Computed values

| crystal | symmetry | case | method | result |
|---|---|---|---|---|
| tetragonal Hf-Ti-Ag compound Hf2TiAg | P4/mmm, No. 123 | - | DFT (r2SCAN) | bandgap calculated with spin–orbit coupling (SOC) 0.00 eV |
| tetragonal V-W-Fe compound V5W2Fe | I4/mmm, No. 139 | - | DFT (r2SCAN) | bandgap calculated with spin–orbit coupling (SOC) 0.00 eV |
| rhombohedral Pt-Ag-Au compound PtAg6Au8 | R-3, No. 148 | - | DFT (r2SCAN) | bandgap calculated with spin–orbit coupling (SOC) 0.00 eV |
| Pd2ZrTe3 | P21/m | - | r2SCAN+rVV10 | bandgap calculated with spin–orbit coupling (SOC) 0.00 eV |
| AlP1−xAsx (x = 0.246) | F-43m, No. 216 | random solid solution | hybrid DFT (HSE06) | bandgap calculated with spin–orbit coupling (SOC) 2.16 eV; theoretical bandgap bowing coefficient b 0.22 eV |
| orthorhombic zirconium titanium gold nitride ZrTiAuN | Cmcm, No. 63 | - | DFT (r2SCAN) | bandgap calculated with spin–orbit coupling (SOC) 0.00 eV |
| ScxIn1−xNbO4 (x = 0.1) | P2/c, No. 13 | random solid solution | hybrid DFT (HSE06) | bandgap calculated with spin–orbit coupling (SOC) 4.83 eV; theoretical Eg^dir 4.98 eV; theoretical bandgap bowing coefficient b 0.64 eV |
| tetragonal bismuth neptunium nitride BiNpN | P4/nmm, No. 129 | - | DFT (r2SCAN) | bandgap calculated with spin–orbit coupling (SOC) 0.00 eV |
| orthorhombic copper titanium tin sulfide CuTiSnS4 | Imma, No. 74 | - | DFT (r2SCAN) | bandgap calculated with spin–orbit coupling (SOC) 0.00 eV |
| Hf2Pt2CuZn | Ibam | - | DFT (r2SCAN) | bandgap calculated with spin–orbit coupling (SOC) 0.00 eV |
| monoclinic Ac2C2I | C2/c, No. 15 | - | r2SCAN+rVV10 | bandgap calculated with spin–orbit coupling (SOC) 0.00 eV |
| cubic Hf-Ti-Fe-Co compound HfTiFeCo | F-43m, No. 216 | - | DFT (r2SCAN) | bandgap calculated with spin–orbit coupling (SOC) 0.00 eV |
| monoclinic lanthanum bismuth telluride La5BiTe5 | C2/m, No. 12 | - | hybrid DFT (HSE06) | bandgap calculated with spin–orbit coupling (SOC) 0.00 eV |
| tetragonal platinum copper bismuth antimonide Pt7CuBi2Sb2 | I4/mmm, No. 139 | - | DFT (r2SCAN) | bandgap calculated with spin–orbit coupling (SOC) 0.00 eV |
| monoclinic La-Ir-Ga compound La3IrGa | C2/m, No. 12 | - | DFT (r2SCAN) | bandgap calculated with spin–orbit coupling (SOC) 0.00 eV |
| hexagonal Mo-Rh-Pt compound Mo2Rh3Pt3 | P-6m2, No. 187 | - | DFT (r2SCAN) | bandgap calculated with spin–orbit coupling (SOC) 0.00 eV |